First-principles data

## ZnTiTeO6 [P-31c]
r2SCAN results
K/G: 2.61
speed of longitudinal sound waves: 6.26 km s⁻¹
transverse wave speed c_T: 3.15 km s⁻¹
Debye-averaged speed of sound: 3.53 km s⁻¹
T_D: 471 K
minimum phonon thermal conductivity: 1.4 W/mK

## monoclinic La3CTe [P21/m, No. 11]
r2SCAN+rVV10 results
remark: metallic, and in good metals electrons carry most of the heat
K/G: 2.08
speed of longitudinal sound waves: 3.77 km s⁻¹
transverse wave speed c_T: 2.04 km s⁻¹
Debye-averaged speed of sound: 2.28 km s⁻¹
T_D: 219 K
minimum phonon thermal conductivity: 0.45 W/mK

## Y6CN2S3 [C2/m]
r2SCAN results
remark: metallic, and in good metals electrons carry most of the heat
K/G: 1.46
speed of longitudinal sound waves: 6.73 km s⁻¹
transverse wave speed c_T: 4.02 km s⁻¹
Debye-averaged speed of sound: 4.45 km s⁻¹
T_D: 505 K
minimum phonon thermal conductivity: 1.2 W/mK

## monoclinic VPtGe [P21/m, No. 11]
r2SCAN results
remark: metallic, and in good metals electrons carry most of the heat
K/G: 2.39
speed of longitudinal sound waves: 4.70 km s⁻¹
transverse wave speed c_T: 2.43 km s⁻¹
Debye-averaged speed of sound: 2.72 km s⁻¹
T_D: 331 K
minimum phonon thermal conductivity: 0.88 W/mK

## orthorhombic BaIn2Se2S2 [Cccm, No. 66]
r2SCAN+rVV10 results
K/G: 1.80
speed of longitudinal sound waves: 3.48 km s⁻¹
transverse wave speed c_T: 1.97 km s⁻¹
Debye-averaged speed of sound: 2.19 km s⁻¹
T_D: 211 K
minimum phonon thermal conductivity: 0.43 W/mK

## monoclinic Ca2Pt2InGa3 [Cm, No. 8]
r2SCAN results
remark: metallic, and in good metals electrons carry most of the heat
K/G: 2.09
speed of longitudinal sound waves: 3.78 km s⁻¹
transverse wave speed c_T: 2.04 km s⁻¹
Debye-averaged speed of sound: 2.28 km s⁻¹
T_D: 250 K
minimum phonon thermal conductivity: 0.59 W/mK

## Cd2OS [Cmc21]
r2SCAN results
K/G: 5.03
speed of longitudinal sound waves: 4.12 km s⁻¹
transverse wave speed c_T: 1.63 km s⁻¹
Debye-averaged speed of sound: 1.85 km s⁻¹
T_D: 206 K
minimum phonon thermal conductivity: 0.58 W/mK

## GdNi2 [Fd-3m]
r2SCAN results
remark: metallic, and in good metals electrons carry most of the heat
K/G: 2.57
speed of longitudinal sound waves: 4.36 km s⁻¹
transverse wave speed c_T: 2.21 km s⁻¹
Debye-averaged speed of sound: 2.47 km s⁻¹
T_D: 297 K
minimum phonon thermal conductivity: 0.79 W/mK
experiment: Debye temperature 245 K (MgCu2 type, polycrystal, calorimetric, Debye plus linear term fitted above Curie point, heat capacity fit)

## rhombohedral La8GeSe3S4 [R-3m, No. 166]
r2SCAN+rVV10 results
remark: metallic, and in good metals electrons carry most of the heat
K/G: 1.85
speed of longitudinal sound waves: 4.75 km s⁻¹
transverse wave speed c_T: 2.66 km s⁻¹
Debye-averaged speed of sound: 2.96 km s⁻¹
T_D: 294 K
minimum phonon thermal conductivity: 0.62 W/mK

## ternary skutterudite Rh2Ge3S3
r2SCAN results
K/G: 1.60
speed of longitudinal sound waves: 6.11 km s⁻¹
transverse wave speed c_T: 3.57 km s⁻¹
Debye-averaged speed of sound: 3.96 km s⁻¹
T_D: 450 K
minimum phonon thermal conductivity: 1.1 W/mK

## tetragonal BaPd4Ge4 [I4/m, No. 87]
r2SCAN results
remark: metallic, and in good metals electrons carry most of the heat
K/G: 3.43
speed of longitudinal sound waves: 4.02 km s⁻¹
transverse wave speed c_T: 1.84 km s⁻¹
Debye-averaged speed of sound: 2.08 km s⁻¹
T_D: 228 K
minimum phonon thermal conductivity: 0.58 W/mK

## monoclinic Mg2Rh2In3 [C2/m, No. 12]
r2SCAN results
remark: metallic, and in good metals electrons carry most of the heat
K/G: 2.78
speed of longitudinal sound waves: 4.10 km s⁻¹
transverse wave speed c_T: 2.02 km s⁻¹
Debye-averaged speed of sound: 2.27 km s⁻¹
T_D: 251 K
minimum phonon thermal conductivity: 0.62 W/mK

## tetragonal CsGa3 [I-4m2, No. 119]
r2SCAN results
K/G: 1.16
speed of longitudinal sound waves: 3.75 km s⁻¹
transverse wave speed c_T: 2.37 km s⁻¹
Debye-averaged speed of sound: 2.61 km s⁻¹
T_D: 262 K
minimum phonon thermal conductivity: 0.54 W/mK

## ramsdellite MnO2 [Pnma]
r2SCAN+U results
K/G: 1.77
speed of longitudinal sound waves: 7.33 km s⁻¹
transverse wave speed c_T: 4.16 km s⁻¹
Debye-averaged speed of sound: 4.62 km s⁻¹
T_D: 640 K
minimum phonon thermal conductivity: 1.9 W/mK

## orthorhombic ordered Ta0.5Nb0.5P [Imm2, No. 44]
r2SCAN results
remark: metallic, and in good metals electrons carry most of the heat
K/G: 1.67
speed of longitudinal sound waves: 6.47 km s⁻¹
transverse wave speed c_T: 3.73 km s⁻¹
Debye-averaged speed of sound: 4.14 km s⁻¹
T_D: 491 K
minimum phonon thermal conductivity: 1.2 W/mK

## AgTi2Te4 [P-1]
r2SCAN+rVV10 results
K/G: 2.13
speed of longitudinal sound waves: 3.41 km s⁻¹
transverse wave speed c_T: 1.83 km s⁻¹
Debye-averaged speed of sound: 2.05 km s⁻¹
T_D: 206 K
minimum phonon thermal conductivity: 0.45 W/mK

## CsHoCoSe3 [Cmcm]
r2SCAN+rVV10 results
K/G: 1.60
speed of longitudinal sound waves: 3.12 km s⁻¹
transverse wave speed c_T: 1.82 km s⁻¹
Debye-averaged speed of sound: 2.02 km s⁻¹
T_D: 196 K
minimum phonon thermal conductivity: 0.40 W/mK

## rhombohedral TlEuS2 [R-3m, No. 166]
r2SCAN+rVV10 results
K/G: 1.97
speed of longitudinal sound waves: 3.38 km s⁻¹
transverse wave speed c_T: 1.86 km s⁻¹
Debye-averaged speed of sound: 2.07 km s⁻¹
T_D: 207 K
minimum phonon thermal conductivity: 0.44 W/mK

## monoclinic Sr3TiMo2O9 [C2, No. 5]
r2SCAN+U results
K/G: 1.90
speed of longitudinal sound waves: 7.35 km s⁻¹
transverse wave speed c_T: 4.09 km s⁻¹
Debye-averaged speed of sound: 4.55 km s⁻¹
T_D: 582 K
minimum phonon thermal conductivity: 1.6 W/mK

## C4H18N2O9P2Zn [P-1]
r2SCAN+rVV10 results
K/G: 2.70
speed of longitudinal sound waves: 4.62 km s⁻¹
transverse wave speed c_T: 2.30 km s⁻¹
Debye-averaged speed of sound: 2.58 km s⁻¹
T_D: 376 K
minimum phonon thermal conductivity: 1.2 W/mK

## HoTiSi [P4/nmm]
r2SCAN results
remark: metallic, and in good metals electrons carry most of the heat
K/G: 1.59
speed of longitudinal sound waves: 5.20 km s⁻¹
transverse wave speed c_T: 3.04 km s⁻¹
Debye-averaged speed of sound: 3.37 km s⁻¹
T_D: 368 K
minimum phonon thermal conductivity: 0.84 W/mK

## monoclinic Ag3CuF6 [P21/c, No. 14]
r2SCAN results
K/G: 7.05
speed of longitudinal sound waves: 3.85 km s⁻¹
transverse wave speed c_T: 1.33 km s⁻¹
Debye-averaged speed of sound: 1.51 km s⁻¹
T_D: 189 K
minimum phonon thermal conductivity: 0.64 W/mK

## triclinic Ca2CrWO6 [P-1, No. 2]
r2SCAN+U results
K/G: 2.41
speed of longitudinal sound waves: 6.92 km s⁻¹
transverse wave speed c_T: 3.58 km s⁻¹
Debye-averaged speed of sound: 4.01 km s⁻¹
T_D: 529 K
minimum phonon thermal conductivity: 1.5 W/mK

## monoclinic BaLaBi2S6 [P21/c, No. 14]
r2SCAN+rVV10 results
K/G: 1.91
speed of longitudinal sound waves: 3.98 km s⁻¹
transverse wave speed c_T: 2.21 km s⁻¹
Debye-averaged speed of sound: 2.46 km s⁻¹
T_D: 249 K
minimum phonon thermal conductivity: 0.54 W/mK